First-principles data

compound & space group & functional & remark & result \\
\hline
N₈SiZr₅ & R3̄m & PBE0 & - & unit cell volume (hexagonal axes) 529.1 Å³; number of atoms in the cell 42 \\
CuOTi₂ & P4/nmm & r2SCAN meta-GGA & - & unit cell volume 94.00 Å³; number of atoms in the cell 8; volume per atom 11.75 Å³ \\
D019 Fe3Sn & P63/mmc & HSE06 hybrid DFT & - & unit-cell volume (Z = 2) 118.4 Å³ \\
F₆FeMg & R3̄ & DFT (PBEsol) & doubtful: two programs disagree under PBEsol & unit-cell volume (hexagonal axes) 304.8 Å³; number of atoms in the cell 24 \\